Computed values

Compound; Space group; System; Functional; Longest distance from H to its first shell of neighbours [Å]; Strain normal to the (001) plane [%]
monoclinic C7H4Cl2O; P21, No. 4; -3% biaxial strain in the (001) plane; HSE06+D3; 1.105; 4.162